LuAuO2 [R-3m] by r²SCAN => volume of the conventional unit cell (hexagonal axes) 187.4 Å³, number of atoms in the cell 12
Na2SbAsTe4 [P2/m] by r²SCAN+rVV10 => volume of the conventional unit cell (Z = 1) 237.6 Å³
cubic perovskite cesium calcium chloride by AM05 => volume of the conventional unit cell (Z = 1) 158.8 Å³
W3N5 [Cm] by r²SCAN => volume of the conventional unit cell (Z = 12) 995.5 Å³
MnInCr4S8 [F-43m] by r²SCAN => volume of the conventional unit cell 1064 Å³, number of atoms in the cell 56, volume per atom 19.00 Å³
Li5FeTi6O16 [Pm] by PBE+U => volume of the conventional unit cell 298.8 Å³, number of formula units Z 1
Na2BrCl [P4/mmm] by r²SCAN (remark: doubtful: the differences between the cells may be largely numerical noise or rounding) => volume of the conventional unit cell 94.95 Å³, number of formula units Z 1
La5ZnSi3 [P-62m] by r²SCAN => volume of the conventional unit cell (18 atoms) 495.9 Å³, volume per atom 27.55 Å³
alpha-cristobalite SiO2 [P41212] by GGA-PBE => volume of the conventional unit cell (12 atoms) 183.3 Å³
Sc2BAs3O12 [P63/m] by r²SCAN => volume of the conventional unit cell 487.8 Å³, number of formula units Z 2
ScAlB2N4 [Pm] by PET-MAD-S 1.6+D3(BJ) (machine-learned potential) => volume of the conventional unit cell 67.86 Å³, number of atoms in the cell 8
Hg4Se3S [P-43m] by Stillinger-Weber (force field) => volume of the conventional unit cell 218.8 Å³, number of atoms in the cell 8, volume per atom 27.35 Å³
Ge7C [P3m1] by GFN1-xTB (tight binding) => volume of the conventional unit cell 343.8 Å³, number of atoms in the cell 16
NbPt [P63/mmc] by r²SCAN => volume of the conventional unit cell (4 atoms) 75.89 Å³
cubic perovskite lead metagermanate by HSE => volume of the conventional unit cell (5 atoms) 56.37 Å³
Fe7Pt6 [R-3m] by GGA-PBEsol => volume of the conventional unit cell (hexagonal axes, Z = 3) 508.4 Å³, volume per atom 13.04 Å³
AgInAl2Te4 [I-4] by AM05 => volume of the conventional unit cell (Z = 2) 491.6 Å³
Sb2Se [I41/amd] by PET-OMAD-S (machine-learned potential) => volume of the conventional unit cell 334.3 Å³, number of formula units Z 4, volume per atom 27.86 Å³
LuAP (LuAlO3) [R3m] by HSE => volume of the conventional unit cell (hexagonal axes) 150.4 Å³, number of formula units Z 3
tungsten disulfide (WS2) [P-6m2] by GFN1-xTB (tight binding) (remark: doubtful: it relaxed to a cell whose proportions differ from the given one's by over 8%) => volume of the conventional unit cell (Z = 3) 157.4 Å³
Mg4CdTl3 [P4/mmm] by r²SCAN => volume of the conventional unit cell 185.3 Å³, number of formula units Z 1
Pd5Al [P4/mmm] by r²SCAN => volume of the conventional unit cell 87.84 Å³, number of atoms in the cell 6, volume per atom 14.64 Å³
SbO(AsO4) [P212121] by r²SCAN+D4 => volume of the conventional unit cell (28 atoms) 393.4 Å³, volume per atom 14.05 Å³
Ta2NbVS10 [Pm] by HSE06+D3 => volume of the conventional unit cell (Z = 1) 392.3 Å³